DFT results

Within DFT-r2SCAN, tetragonal InRu3V2 (space group P4/mmm) is found to have a cell volume of 86.82 Å³ and a number of formula units Z of 1.
Within SevenNet-l3i5 (machine-learned potential), tetragonal Ag2ClF (space group P4/mmm) is found to have a cell volume (4 atoms) of 76.31 Å³ and a volume per atom of 19.08 Å³.